At the r2SCAN meta-GGA level, BPSe4 [I-4] shows a strongest Raman line of 194 cm-1, a strongest Raman line percent of area of 33, a strongest Raman line efficiency of 3600 ×10⁻⁹ per cm per sr, a total Raman efficiency of 11000 ×10⁻⁹ per cm per sr and a mean electronic permittivity of 7.02.
At the r²SCAN+rVV10 and r²SCAN level, Ba2OS [Pmn21, No. 31] shows a strongest Raman line of 222 cm-1, a strongest Raman line percent of area of 19, a strongest Raman line efficiency of 61 ×10⁻⁹ per cm per sr, a total Raman efficiency of 330 ×10⁻⁹ per cm per sr and a mean electronic permittivity of 4.27.
At the r2SCAN meta-GGA level, ZnGeAsP [Cc] shows a strongest Raman line of 232 cm-1, a strongest Raman line percent of area of 27, a strongest Raman line efficiency of 4100 ×10⁻⁹ per cm per sr, a total Raman efficiency of 15000 ×10⁻⁹ per cm per sr and a mean electronic permittivity of 11.81.
At the r²SCAN+rVV10 and r²SCAN level, SrLaPSe [R3m, No. 160] shows a strongest Raman line of 169 cm-1, a strongest Raman line percent of area of 50, a strongest Raman line efficiency of 1100 ×10⁻⁹ per cm per sr, a total Raman efficiency of 2100 ×10⁻⁹ per cm per sr and a mean electronic permittivity of 7.36.